Task: estimate the r2SCAN result for cubic ordered In1.5Al0.5F3 (Fm-3m, no. 225).
Answer: E_f -2.56 eV per atom

Task: estimate the HSE06 result for hexagonal HfMoN2 (P63/mmc, no. 194).
Answer: E_f -0.72 eV per atom

Q: What does r2SCAN give for rhombohedral Mo2GaC (R3m, no. 160)?
A: The E_f is -0.15 eV per atom.

Task: estimate the r2SCAN result for cubic ytterbium hexaboride (Pm-3m, no. 221).
Answer: E_f -0.49 eV per atom

Task: estimate the r2SCAN+rVV10 result for tetragonal Mg2InBi2 (P4/mbm, no. 127).
Answer: E_f -0.07 eV per atom

Task: estimate the r2SCAN result for triclinic Fe8BeB15 (P1, no. 1).
Answer: E_f -0.10 eV per atom

Task: estimate the PET-MAD-S 1.6 (machine-learned potential) result for monoclinic SrGe2Br5Cl (Cm, no. 8) (remark: doubtful: it includes the strain energy of another functional's geometry).
Answer: E_f -1.31 eV per atom

Task: estimate the r2SCAN result for Ag2PdCl4 (Cmce).
Answer: E_f -0.65 eV per atom

Task: estimate the r2SCAN result for trigonal B6P3AsSb2 (P3m1, no. 156).
Answer: E_f -0.01 eV per atom

Q: What does PET-OMat-S (machine-learned potential) give for Na3Ag3Sb2 (R-3m)?
A: The E_f is -0.27 eV per atom.

Q: What does HSE06 give for Na2Ba3Sr3Ca2B6N12 (P-1)?
A: The E_f is -1.06 eV per atom.

Task: estimate the mBEEF result for orthorhombic MgScInS4 (Imma, no. 74).
Answer: E_f -1.48 eV per atom